Computed values

## Li$_{2}$PbGeS$_{4}$ [No. 121]
AM05 results
conventional cell volume: 329.3 Å³
number of formula units Z: 2
volume per atom: 20.58 Å³

## TaAg$_{2}$ [No. 63]
HISS results
conventional cell volume: 207.7 Å³
number of atoms in the cell: 12

## α-AgSbS$_{2}$ [No. 15]
DFT (PBEsol) results
conventional cell volume (Z = 8): 708.9 Å³
volume per atom: 22.15 Å³

## Ti2InS [R3m]
SevenNet-l3i5 (machine-learned potential) results
conventional cell volume (hexagonal axes): 212.5 Å³
number of formula units Z: 3

## Zn2GeSe4 [I-42m]
r2SCAN+rVV10 results
conventional cell volume: 335.7 Å³
number of atoms in the cell: 14
volume per atom: 23.98 Å³

## SnNb2O6 [C2/c]
DFT (r2SCAN) results
conventional cell volume: 469.4 Å³
number of formula units Z: 4

## C$_{3}$Si$_{5}$ [No. 160]
MACE-MPA-0 (machine-learned potential) results
conventional cell volume (hexagonal axes): 290.2 Å³
number of atoms in the cell: 24

## Mo$_{31}$SiS$_{64}$ [No. 187]
r2SCAN+rVV10 results
conventional cell volume (Z = 1): 1736 Å³

## LiIrIn$_{2}$ [No. 225]
DFT (PBEsol) results
conventional cell volume (Z = 4): 267.7 Å³

## ScRuGa [No. 74]
SevenNet-l3i5 (machine-learned potential) results
conventional cell volume: 202.0 Å³
number of formula units Z: 4
volume per atom: 16.83 Å³

## GaAl$_{3}$PN$_{3}$ [No. 6]
PET-OMAD-S (machine-learned potential) results
conventional cell volume (Z = 1): 100.5 Å³

## FeCoPt$_{2}$ [No. 65]
DFT (PBEsol) results
conventional cell volume (Z = 8): 422.8 Å³

## MgHfB$_{4}$ [No. 71]
DFT (r2SCAN) results
conventional cell volume: 117.2 Å³
number of atoms in the cell: 12

## MgBeSnPbAs$_{4}$ [No. 82]
hybrid DFT (HSE06) results
conventional cell volume: 404.3 Å³
number of formula units Z: 2

## ZnSe [No. 160]
BLYP results
conventional cell volume (hexagonal axes): 600.8 Å³
number of atoms in the cell: 24

## CsBaBr$_{3}$ [No. 140]
optB88-vdW results
conventional cell volume: 904.5 Å³
number of formula units Z: 4
volume per atom: 45.22 Å³

## Pt5SnSi [P4/mmm]
DFT (r2SCAN) results
conventional cell volume (7 atoms): 111.4 Å³

## PtCu$_{4}$ [No. 87]
DFT-LDA results
conventional cell volume (10 atoms): 117.5 Å³

## VAg [Pmma]
DFT (r2SCAN) results
conventional cell volume: 60.67 Å³
number of formula units Z: 2

## PdB [No. 62]
PET-OMat-S (machine-learned potential) results
remark: doubtful: it relaxed to a cell whose proportions differ from the given one's by over 8%
conventional cell volume (8 atoms): 86.17 Å³

## GaAlSb$_{2}$ [No. 8]
MACE-MPA-0 (machine-learned potential) results
conventional cell volume (24 atoms): 715.2 Å³

## PaNp2S3 [C2/m]
DFT (r2SCAN) results
conventional cell volume (24 atoms): 522.2 Å³

## anti-Ruddlesden-Popper Ca4Sb2O [I4/mmm]
SevenNet-l3i5 (machine-learned potential) results
conventional cell volume (14 atoms): 363.1 Å³

## ZrGe4O10 [P-1]
hybrid DFT (HSE06) results
conventional cell volume (30 atoms): 298.2 Å³

## Rb$_{2}$NbMnF$_{6}$ [No. 225]
hybrid DFT (HSE06) results
conventional cell volume (Z = 4): 650.4 Å³

## Pb$_{5}$S$_{4}$Se [No. 139]
AM05 results
conventional cell volume: 527.8 Å³
number of atoms in the cell: 20
volume per atom: 26.39 Å³

## CsRbCa$_{2}$As$_{2}$ [No. 99]
DFT (r2SCAN) results
conventional cell volume: 217.7 Å³
number of formula units Z: 1
volume per atom: 36.28 Å³

## InGa2AlAs4 [I-42m]
DFT (PBEsol) results
conventional cell volume: 384.3 Å³
number of formula units Z: 2

## SnMgSe$_{2}$ [No. 166]
PET-OMat-S (machine-learned potential) results
conventional cell volume (hexagonal axes, 12 atoms): 295.1 Å³
volume per atom: 24.59 Å³

## Hf$_{2}$Zr$_{2}$Pt$_{3}$Au [No. 1]
DFT (r2SCAN) results
conventional cell volume: 306.0 Å³
number of atoms in the cell: 16

## RuW$_{2}$C$_{2}$N [No. 38]
HISS results
conventional cell volume: 118.5 Å³
number of atoms in the cell: 12

## GdNi9Si4 [I4/mcm]
DFT (r2SCAN) results
conventional cell volume (Z = 4): 674.8 Å³
volume per atom: 12.05 Å³